compound & symmetry & functional & remark & result \\
\hline
cobalt nickel silicide CoNiSi$_{4}$ & R-3m & PET-OMat-S (machine-learned potential) & - & cell volume (hexagonal axes) 233.2 Å³; number of formula units Z 3 \\
intermetallic Fe$_{4}$Pt & I4/m & DFT (r2SCAN) & - & cell volume (Z = 2) 126.4 Å³ \\
monoclinic benzene (C6H6) & P21/c & PET-OMat-S+D3(BJ) (machine-learned potential) & - & cell volume (Z = 2) 222.1 Å³ \\
mercury zinc telluride Hg$_{2}$ZnTe$_{3}$ & C2 & DFT-PBEsol & - & cell volume 341.9 Å³; number of atoms in the cell 12 \\
triclinic Cl8KPbRb2Sn & P-1, no. 2 & DFT (r2SCAN) & - & cell volume (Z = 1) 536.4 Å³; volume per atom 41.26 Å³ \\
Al4V2O9 & P-3c1 & r²SCAN+rVV10 & - & cell volume (30 atoms) 270.3 Å³ \\
In$_{5}$P$_{2}$AsN$_{2}$ & R3m & DFT (r2SCAN) & - & cell volume (hexagonal axes, 30 atoms) 656.8 Å³ \\
intermetallic NiRhAl$_{2}$ & P4/mmm & DFT (r2SCAN) & - & cell volume 50.08 Å³; number of atoms in the cell 4 \\
K2TaNbO6 & Fm-3m & MACE-MPA-0 (machine-learned potential) & - & cell volume 528.8 Å³; number of formula units Z 4 \\
InBO$_{2}$ & R-3m & DFT (r2SCAN) & - & cell volume (hexagonal axes) 1363 Å³; number of formula units Z 18; volume per atom 18.93 Å³ \\
B2 PtAl & Pm-3m & DFT (r2SCAN) & - & cell volume (Z = 1) 28.81 Å³ \\
211 MAX phase Nb$_{2}$AlC & - & SCAN & - & cell volume (8 atoms) 115.7 Å³; volume per atom 14.46 Å³ \\
scandium gold sulfide Sc$_{5}$AuS$_{8}$ & F-43m & DFT (LDA) & - & cell volume 1160 Å³; number of formula units Z 4 \\
MnNi3Ga & Immm & DFT (r2SCAN) & - & cell volume (40 atoms) 463.6 Å³; volume per atom 11.59 Å³ \\
actinium protactinium tin nitride Ac$_{2}$PaSnN$_{5}$ & Cmc2$_{1}$ & DFT (r2SCAN) & - & cell volume 599.8 Å³; number of atoms in the cell 36; volume per atom 16.66 Å³ \\
ScRhGeAl$_{4}$ & P4/mmm & DFT (r2SCAN) & - & cell volume (Z = 1) 117.5 Å³ \\
hafnium zirconium carbide Hf$_{3}$ZrC$_{4}$ & R-3m & DFT-PBE & - & cell volume (hexagonal axes) 305.0 Å³; number of formula units Z 3 \\
In2Ga3As3Sb2 & R3m & PET-OMAD-S (machine-learned potential) & - & cell volume (hexagonal axes) 817.7 Å³; number of atoms in the cell 30 \\
platinum monohydride (PtH) & P6$_{3}$/mmc & DFT (r2SCAN) & - & cell volume 36.16 Å³; number of atoms in the cell 4 \\
Ag$_{3}$AuC$_{4}$N$_{4}$S$_{4}$ & Pm & DFT (r2SCAN) & - & cell volume (16 atoms) 321.5 Å³ \\
NaCl-type copper monoxide & - & DFT (LDA) & - & cell volume 71.37 Å³; number of atoms in the cell 8 \\
manganese cobalt germanide Mn$_{2}$CoGe & F-43m & HISS & doubtful: the run may have ended in a false, metastable or unconverged electronic or spin state & cell volume (16 atoms) 214.8 Å³ \\
AgF2 & I4/mcm & DFT-PBEsol & - & cell volume (24 atoms) 329.0 Å³; volume per atom 13.71 Å³ \\
iron rhodium sulfide FeRh$_{2}$S$_{4}$ & Fd-3m & r²SCAN+rVV10 & - & cell volume 955.4 Å³; number of atoms in the cell 56 \\